Formula & Symmetry & Case & Theory & Theoretical lowest direct bandgap [eV] & measured \\
\hline
α-AgSbS2 & C2/c & -1.2% biaxial strain in the (100) plane & HSE06@PBE & 2.312 & unstrained AgSbS2 (miargyrite, C2/c): band gap 1.7 eV \\
B$_{2}$PAs & I$\bar{4}$2d & - & HSE06 & 2.059 & - \\
NaScPb$_{2}$O$_{6}$ & R3 & under biaxial strain of +1% in the (10$\bar{1}$0) plane, other dimensions fixed & HSE06 & 1.916 & - \\
In$_{3}$Ga$_{2}$P$_{4}$Sb & R3m & (11$\bar{2}$0) slab, 4.1 Å thin film & vdW-DF3-opt2 & 1.723 & - \\